| compound | space group | case | method | remark | result |
|---|---|---|---|---|---|
| C₄PtSi₄Sn | P3m1, trigonal | +1.5% biaxial strain parallel to (11-20), zero out-of-plane strain | r2SCAN meta-GGA | - | lowest zone-center optical phonon frequency (negative if imaginary) 55.08 cm^-1 |
| Ga₄P₃Sb | P3m1, trigonal | - | MACE-MPA-0 (machine-learned potential) | - | lowest zone-center optical phonon frequency (negative if imaginary) 46.29 cm^-1 |
| Mo₃Nb₂ | R-3m, rhombohedral | - | HSE06 hybrid DFT | - | lowest zone-center optical phonon frequency (negative if imaginary) 205.6 cm^-1 |
| F₂LaS₂Sb | Pmn2₁, orthorhombic | +0.75% isotropic strain within the (001) plane | r2SCAN meta-GGA | - | lowest zone-center optical phonon frequency (negative if imaginary) -84.55 cm^-1; one-third of the trace of the high-frequency dielectric tensor 5.692; zero-frequency electronic refractive index (directional average) 2.386 |
| OPb₂Se | I-42d, tetragonal | - | PET-OMat-S (machine-learned potential) | doubtful: it relaxed to a cell whose proportions differ from the given one's by over 8% | lowest zone-center optical phonon frequency (negative if imaginary) -68.27 cm^-1 |
| BeCdHgSe₃ | Cm, monoclinic | - | DFT (PBEsol) | - | lowest zone-center optical phonon frequency (negative if imaginary) 30.92 cm^-1; orientation-averaged phonon thermal conductivity at 300 K 2.264 W/m·K; mean κ_lat of the monoisotopic crystal at T = 300 K 2.286 W/m·K |
| In₄SSe | C2/m, monoclinic | +2% biaxial strain parallel to (001), zero out-of-plane strain | PET-OMAD-S (machine-learned potential) | - | lowest zone-center optical phonon frequency (negative if imaginary) 37.40 cm^-1 |
| CClN | Pmmn, orthorhombic | under an applied pressure of 3 GPa | r2SCAN+D3(BJ) | - | lowest zone-center optical phonon frequency (negative if imaginary) 93.28 cm^-1 |
| 2H-AsIn | - | uniaxial strain ∥ [11-20]: +2% | DFT (PBEsol) | - | lowest zone-center optical phonon frequency (negative if imaginary) 38.41 cm^-1 |
| wurtzite-derived Mg₂N₃P | - | uniaxial strain ∥ [001]: +1% | DFT (PBEsol) | - | lowest zone-center optical phonon frequency (negative if imaginary) 226.1 cm^-1; one-third of the trace of the high-frequency dielectric tensor 4.301; zero-frequency electronic refractive index (directional average) 2.074 |
| HfV₅ | Cmmm, orthorhombic | - | MACE-MPA-0 (machine-learned potential) | - | lowest zone-center optical phonon frequency (negative if imaginary) 93.39 cm^-1 |
| Mg3HgTe4 | P-43m | at 2 GPa | DFT (PBEsol) | - | lowest zone-center optical phonon frequency (negative if imaginary) 21.60 cm^-1 |
| AgNi₂Zn | Fm-3m, cubic | under an applied pressure of 16 GPa | optB88-vdW | - | lowest zone-center optical phonon frequency (negative if imaginary) 194.7 cm^-1 |
| As₂B₃Sb | P3m1, trigonal | - | DFT (PBEsol) | - | lowest zone-center optical phonon frequency (negative if imaginary) 97.42 cm^-1; orientation-averaged phonon thermal conductivity at 300 K 313.8 W/m·K; 300 K lattice thermal conductivity (LTC) transverse to the c axis 383.5 W/m·K; lattice thermal conductivity in the c direction at 300 K 174.3 W/m·K; mean κ_lat of the monoisotopic crystal at T = 300 K 370.3 W/m·K |
| BaSr₂Zn | P4mm, tetragonal | - | DFT (PBEsol) | - | lowest zone-center optical phonon frequency (negative if imaginary) 49.97 cm^-1; ρ_ph(300 K) in the ab plane 47.88 uOhm cm; phonon contribution to the c-axis resistivity at 300 K 50.76 uOhm cm; total EPC strength λ 0.365; electronic mean free path ℓ at 300 K 5.497 nm |
| orthorhombic Se₂Si | - | - | r2SCAN+D3(BJ) | - | lowest zone-center optical phonon frequency (negative if imaginary) 51.69 cm^-1; orientation-averaged phonon thermal conductivity at 300 K 5.860 W/m·K; mean κ_lat of the monoisotopic crystal at T = 300 K 6.120 W/m·K |
| AsGa₇Sb₆ | R3m, rhombohedral | - | DFT (PBEsol) | metallic, and in good metals electrons carry most of the heat; the lattice part leaves out scattering by electrons, so may be too high | lowest zone-center optical phonon frequency (negative if imaginary) 26.66 cm^-1; orientation-averaged phonon thermal conductivity at 300 K 17.81 W/m·K; 300 K lattice thermal conductivity (LTC) transverse to the c axis 18.73 W/m·K; lattice thermal conductivity in the c direction at 300 K 15.98 W/m·K; mean κ_lat of the monoisotopic crystal at T = 300 K 18.14 W/m·K |
| Ga₇Hf | Fm-3m, cubic | - | PET-OMat-S (machine-learned potential) | - | lowest zone-center optical phonon frequency (negative if imaginary) -31.40 cm^-1 |
| Au₄InSb₂Sn | I4/mmm, tetragonal | - | MACE-MPA-0 (machine-learned potential) | - | lowest zone-center optical phonon frequency (negative if imaginary) 26.03 cm^-1 |
| In5GaAl2O12 | P1 | +2% biaxial strain in the (100) plane | DFT (PBEsol) | - | lowest zone-center optical phonon frequency (negative if imaginary) 101.8 cm^-1; one-third of the trace of the high-frequency dielectric tensor 4.487; zero-frequency electronic refractive index (directional average) 2.118 |
| IrPt₂Zn | P4/mmm, tetragonal | - | PET-MAD-S 1.6 (machine-learned potential) | - | lowest zone-center optical phonon frequency (negative if imaginary) 89.85 cm^-1 |
| AlB₂Ga₂Sb₅ | R3m, rhombohedral | - | r2SCAN meta-GGA | - | lowest zone-center optical phonon frequency (negative if imaginary) 38.57 cm^-1 |
| CGaHf₂ | R-3m, rhombohedral | - | r2SCAN meta-GGA | - | lowest zone-center optical phonon frequency (negative if imaginary) 118.5 cm^-1 |
| S₃TeW₂ | P3m1, trigonal | uniaxial strain ∥ [11-20]: -1% | rVV10 | - | lowest zone-center optical phonon frequency (negative if imaginary) 23.06 cm^-1 |